| Compound | Symmetry | Theory | Result |
|---|---|---|---|
| SrCaZn2Cl8 | I-4 | DD-r2SCANH | threshold energy for strong absorption (10 per micrometer) 7.988 eV; reflectance (589 nm) 6.697 %; real part of the complex refractive index at 589 nm 1.698; k (589 nm) 0.000; real part of the complex refractive index at 193 nm 1.908; k (193 nm) 0.000 |
| Al$_3$AsS$_3$ | Cm | GW (G₀W₀@r2SCAN) | threshold energy for strong absorption (10 per micrometer) 4.861 eV; reflectance (589 nm) 15.80 %; real part of the complex refractive index at 589 nm 2.319; k (589 nm) 0.000; real part of the complex refractive index at 193 nm 3.276; k (193 nm) 1.459 |
| Ca$_3$MgS$_4$ | Cmmm | r²SCAN | threshold energy for strong absorption (10 per micrometer) 4.031 eV; reflectance (589 nm) 16.05 %; real part of the complex refractive index at 589 nm 2.337; k (589 nm) 0.000; real part of the complex refractive index at 193 nm 2.692; k (193 nm) 1.376 |
| rhombohedral SiSbS3 | R-3, rhombohedral | HSE06+D3(BJ) | threshold energy for strong absorption (10 per micrometer) 2.438 eV; reflectance (589 nm) 32.24 %; k (589 nm) 0.186; real part of the complex refractive index at 193 nm 1.459; k (193 nm) 1.857 |